* K2ScTa2O8 [P4/mmm]: MACE-MPA-0 (machine-learned potential) cell volume V (Z = 1) 204.0 Å³
* triclinic MgBe3P2N6 [No. 1]: GGA-PBEsol cell volume V 102.2 Å³, number of atoms in the cell 12
* Ho2NiAl8 [P4/mmm]: r²SCAN cell volume V (Z = 1) 194.0 Å³
* tetragonal LiBaAuSb2 [No. 129]: GGA-PBE cell volume V 266.3 Å³, number of atoms in the cell 10